First-principles data

[hybrid DFT (HSE06)] tetragonal NdIrP (I4_1md) (remark: other calculations of this phase find no net moment): total magnetic moment = 3.10 μB per formula unit